First-principles data

4H-Ag (P63/mmc) by AM05 → D(E) averaged from about 0.2 eV below to about 0.2 eV above EF 0.278 states/eV per atom, average electron speed at the Fermi level 13.56 10⁵ m/s
Zr2TaSiC4 (P3m1, No. 156), +1.5% (11-20) biaxial strain by r2SCAN meta-GGA → D(E) averaged from about 0.2 eV below to about 0.2 eV above EF 0.388 states/eV per atom, strain energy 6.142 meV/atom, avg. in-plane stress (+ = tension) 4.556 GPa
WMo3 (Immm) by DFT (PBEsol) → D(E) averaged from about 0.2 eV below to about 0.2 eV above EF 0.567 states/eV per atom, average electron speed at the Fermi level 7.047 10⁵ m/s, directionally averaged bare plasma frequency 8.204 eV, ρ0λ averaged over transport directions 6.572 10⁻¹⁶ Ω m²
MgSc2CAs (P4/mmm, No. 123), cell parameters taken from MgSc2CSb by r2SCAN meta-GGA → D(E) averaged from about 0.2 eV below to about 0.2 eV above EF 0.394 states/eV per atom, directionally averaged bare plasma frequency 3.305 eV, basal-plane Drude plasma energy ħω_p 3.149 eV, unscreened plasma frequency along c 3.598 eV, ρ0λ averaged over transport directions 20.54 10⁻¹⁶ Ω m², ρλ perpendicular to the c-axis 21.33 10⁻¹⁶ Ω m²
Ga4S3Se2Te (Cm) by HSE06+D3(BJ) → D(E) averaged from about 0.2 eV below to about 0.2 eV above EF 0.107 states/eV per atom
Na2NiZnO4 (P2/m), -1.2% uniaxial strain along [100] by vdW-DF-C09 → D(E) averaged from about 0.2 eV below to about 0.2 eV above EF 0.337 states/eV per atom
Cu3Ge (I4/mmm, No. 139) by vdW-DF-cx → D(E) averaged from about 0.2 eV below to about 0.2 eV above EF 0.267 states/eV per atom, average electron speed at the Fermi level 8.387 10⁵ m/s
RbPrTe2 (R-3m) by r2SCAN meta-GGA → D(E) averaged from about 0.2 eV below to about 0.2 eV above EF 1.061 states/eV per atom, average electron speed at the Fermi level 0.787 10⁵ m/s, spin polarization P close to the Fermi level 99.84 %, maximum local spin moment 1.996 Bohr magnetons
Sr2MnO3 (Immm, No. 71), -1% strain applied along the [010] axis by r2SCAN meta-GGA → D(E) averaged from about 0.2 eV below to about 0.2 eV above EF 0.110 states/eV per atom, spin polarization P close to the Fermi level 5.66 %, maximum local spin moment 3.181 Bohr magnetons, strain energy 1.065 meV/atom, axial stress under uniaxial loading (tensile positive) -2.092 GPa
(0001)-oriented Mg2PtSn surface (P63/mmc, No. 194), 12.6 Å thick film by HSE06 hybrid DFT (remark: doubtful) → D(E) averaged from about 0.2 eV below to about 0.2 eV above EF 0.266 states/eV per atom
Ti2Mo5Co (Pmmm, No. 47), +2% strain applied along the [100] axis by r2SCAN meta-GGA → D(E) averaged from about 0.2 eV below to about 0.2 eV above EF 0.704 states/eV per atom, spin polarization P close to the Fermi level 16.44 %, maximum local spin moment 1.542 Bohr magnetons, strain energy 4.884 meV/atom, axial stress under uniaxial loading (tensile positive) 5.226 GPa
TiCoSi (P-62m) by SCAN+rVV10 → D(E) averaged from about 0.2 eV below to about 0.2 eV above EF 0.633 states/eV per atom